- AgAuZnCl₄ (silver gold zinc chloride) [I4̄]: PET-OMAD-S (machine-learned potential) (remark: doubtful: the cell and its end members may not have kept one structure) ΔH_mix relative to Ag₂ZnCl₄ (I4̄) and Au₂ZnCl₄ (I4̄) -0.443 meV atom⁻¹